First-principles data

Formula, Symmetry, System, Method, Result
SrPbF4, R-3m, +2% biaxial strain in the (0001) plane, PBEsol, computed min. direct gap 4.891 eV
BaPdZnAs₂, "I4/mmm, tetragonal", -, PBE, ρ_calc 6.56 g/cm3; E_hull (compound itself excluded from the hull) 45 meV/atom; cohesive energy of the solid 3.23 eV atom⁻¹; electronic density of states at the Fermi level N(E_F) 0.31 per eV per atom
K₂Sr₃O₄, "R3̄m, rhombohedral", -, r²SCAN, ΔH_f -2.31 eV atom⁻¹
ordered Ga₀.₅Al₀.₅Sb, "R3̄m, rhombohedral", -, PET-OMAD-S (machine-learned potential), elastic tensor component C44 41.14 GPa; Hill-averaged Poisson ratio 0.357; polycrystalline P-wave velocity 3.740 km s⁻¹; transverse sound velocity v_t of the polycrystalline aggregate 1.764 km s⁻¹; θ_D^el 207.4 K
Y₂ThRh₉H₃, "P3̄m1, trigonal", -, r²SCAN, atomic volume 13.6 Å³/atom
LiLaMg₂, "Cmcm, orthorhombic", -, r²SCAN, ΔH_f 0.01 eV atom⁻¹
purple plague (AuAl₂), -, "+1.6% (110) biaxial strain, out-of-plane dimension fixed", PET-OMat-S (machine-learned potential), lowest optical phonon frequency at Γ (imaginary shown as negative) 184.5 1/cm
KCuHfS₃, "Cmcm, orthorhombic", -, "r2SCAN, of the electrons alone", refraction index 2.556
Ba₂CaNbO₅(OH), "Cm, monoclinic", -, an optimally tuned hybrid (PBE-based), tuned short-range Hartree–Fock exchange fraction 22.8 %; Wannier function spread (tuning orbital) 1.46 Å²
Fe₃InN, "Pm3̄m, cubic", -, r²SCAN, ρ_calc 8.12 g/cm3; E_hull (compound itself excluded from the hull) 86 meV/atom; cohesive energy of the solid 4.22 eV atom⁻¹; electronic density of states at the Fermi level N(E_F) 0.17 per eV per atom
Y₂ReOs₃, "P6₃/mmc, hexagonal", -, r²SCAN, ρ_calc 14.35 g/cm3; E_hull (compound itself excluded from the hull) 0 meV/atom; cohesive energy of the solid 7.00 eV atom⁻¹; electronic density of states at the Fermi level N(E_F) 1.00 per eV per atom
NaLi7Se4, P-43m, -, PBEsol, polycrystalline P-wave velocity 4.692 km s⁻¹; transverse sound velocity v_t of the polycrystalline aggregate 2.782 km s⁻¹; θ_D^el 345.7 K